compound, symmetry, system, theory, result
Ba2AgSn3, #69, -, r2SCAN, reflectance at 450 nm 41 %; reflectance at 550 nm 47 %; reflectance at 633 nm 48 %; reflectance at 650 nm 47 %
CaInAlF6, #149, -, r2SCAN, electron effective mass in the ab plane 0.91 mₑ; electron effective mass me* along the c direction 1.2 mₑ
Mg6Se5S, #12, -, HSE06, E_form -1.43 eV/atom
Mg(H2SO4)2(HSO4)2, #14, -, r²SCAN+rVV10, C44 12.6 GPa; C55 17.7 GPa; C66 29.7 GPa; C15 -4.5 GPa; C25 -4.1 GPa; C35 4.3 GPa
NbRh6Ga5, #71, -, r2SCAN, interband ε2 at 3 eV 18; interband ε2 at 5 eV 9.3
TiSiO4(100) surface, #216, "terminated by a half layer of O, with Si beneath, from the bulk band edges", HSE06, surface electron affinity (EA) 3.10 eV
ZnPtO3, R-3, -, r²SCAN+SOC, magnitude of the valence-band spin splitting 0.00 meV; coefficient α of the SOC-induced valence-band spin splitting 0.00 eV Å; CB spin splitting 0.00 meV; spin-splitting coefficient αCB 0.00 eV Å
Ba3AlN3, #12, -, HSE06, theoretical Eg (direct) 2.00 eV; theoretical band gap in the presence of spin-orbit coupling 1.78 eV; ρ 5.91 g/cm³; decomposition energy (negative if stable) 99 meV per atom